Q: What does PBEsol+D3 give for CsSbN2 (Fd-3m, no. 227)?
A: The unit-cell volume is 688.5 Å³, the number of formula units Z is 8 and the volume per atom is 21.51 Å³.

Task: estimate the r2SCAN result for Dy2Pd2Ga (C2/c).
Answer: unit-cell volume 405.4 Å³ and number of formula units Z 4

Task: estimate the r2SCAN+SOC result for YTiPt6 (P4/mmm, no. 123).
Answer: unit-cell volume (Z = 1) 128.5 Å³

Task: estimate the PBE+D3 result for cubic aluminium antimonide.
Answer: unit-cell volume 237.9 Å³ and number of atoms in the cell 8

Task: estimate the r2SCAN+U result for PrMnGeO5 (P-1, no. 2).
Answer: unit-cell volume 201.0 Å³ and number of atoms in the cell 16

Q: What does r2SCAN give for L12 AlNi3?
A: The unit-cell volume (Z = 1) is 43.83 Å³ and the volume per atom is 10.96 Å³.

Q: What does LDA give for Tl2LiMnH6 (P-3m1)?
A: The unit-cell volume is 107.6 Å³ and the number of formula units Z is 1.

Task: estimate the HSE03 result for Mo2Si (P-3m1, no. 164).
Answer: unit-cell volume (Z = 1) 43.21 Å³ and volume per atom 14.40 Å³